DFT results

When Ca5LaPd6 (Cmmm, no. 65) is calculated with r²SCAN, the energy above hull is 12 meV/atom, the cohesive energy is 3.94 eV/atom, the states at Fermi level is 0.27 per eV per atom, the unenhanced Sommerfeld coefficient is 7.6 mJ/(mol K²) and the density is 6.11 g/cm³.
We ran r²SCAN on Cu6AgIn (P-6m2, no. 187) and found that its energy above hull is 59 meV/atom, its cohesive energy is 3.54 eV/atom, its states at Fermi level is 0.23 per eV per atom, its unenhanced Sommerfeld coefficient is 4.24 mJ/(mol K²) and its density is 9.37 g/cm³.
When Hf4Ru5Al (P4/mmm, no. 123) is calculated with r²SCAN, the energy above hull is 10 meV/atom, the cohesive energy is 6.90 eV/atom, the states at Fermi level is 0.19 per eV per atom, the unenhanced Sommerfeld coefficient is 4.5 mJ/(mol K²), the density is 12.79 g/cm³ and the formation energy with spin-orbit coupling is -0.854 eV/atom.
When V5Mo2 (C2/m, no. 12) is calculated with r²SCAN, the energy above hull is 4 meV/atom, the cohesive energy is 5.03 eV/atom, the states at Fermi level is 1.14 per eV per atom, the unenhanced Sommerfeld coefficient is 18.90 mJ/(mol K²) and the density is 7.63 g/cm³.
We ran r²SCAN on La2Pd4Ge3P (P-4m2, no. 115) and found that its energy above hull is 53 meV/atom, its cohesive energy is 4.84 eV/atom, its states at Fermi level is 0.60 per eV per atom, its unenhanced Sommerfeld coefficient is 14.2 mJ/(mol K²) and its density is 8.24 g/cm³.
We ran r²SCAN on La3Pd4Sb4 (Immm, no. 71) and found that its energy above hull is 39 meV/atom, its cohesive energy is 4.58 eV/atom, its states at Fermi level is 0.37 per eV per atom, its unenhanced Sommerfeld coefficient is 9.6 mJ/(mol K²), its density is 8.14 g/cm³ and its formation energy with spin-orbit coupling is -1.083 eV/atom.
When Sc6PtAs2 (P-62m, no. 189) is calculated with r²SCAN, the energy above hull is 31 meV/atom, the cohesive energy is 5.01 eV/atom, the states at Fermi level is 0.65 per eV per atom, the unenhanced Sommerfeld coefficient is 13.77 mJ/(mol K²), the density is 5.55 g/cm³ and the formation energy with spin-orbit coupling is -1.057 eV/atom.
We ran r²SCAN on Zr6As2O (C2/m, no. 12) and found that its energy above hull is 38 meV/atom, its cohesive energy is 6.07 eV/atom, its states at Fermi level is 0.54 per eV per atom, its unenhanced Sommerfeld coefficient is 11.43 mJ/(mol K²) and its density is 7.11 g/cm³.
We ran r²SCAN on YAu11In (C2/m, no. 12) and found that its energy above hull is 78 meV/atom, its cohesive energy is 3.60 eV/atom, its states at Fermi level is 0.32 per eV per atom, its unenhanced Sommerfeld coefficient is 9.8 mJ/(mol K²), its density is 15.64 g/cm³ and its formation energy with spin-orbit coupling is -0.210 eV/atom.
We ran r²SCAN on Zr2CoZn3 (R-3m, no. 166) and found that its energy above hull is 48 meV/atom, its cohesive energy is 3.72 eV/atom, its states at Fermi level is 0.44 per eV per atom, its unenhanced Sommerfeld coefficient is 6.24 mJ/(mol K²) and its density is 7.58 g/cm³.
We ran r²SCAN on NbW3Mo6 (P21/m, no. 11) and found that its energy above hull is 6 meV/atom, its cohesive energy is 6.45 eV/atom, its states at Fermi level is 0.51 per eV per atom, its unenhanced Sommerfeld coefficient is 11.9 mJ/(mol K²), its density is 12.73 g/cm³ and its formation energy with spin-orbit coupling is -0.036 eV/atom.
We ran r²SCAN on Zr5N6 (C2/m, no. 12) and found that its energy above hull is 28 meV/atom, its cohesive energy is 7.03 eV/atom, its states at Fermi level is 0.25 per eV per atom, its unenhanced Sommerfeld coefficient is 6.4 mJ/(mol K²) and its density is 6.33 g/cm³.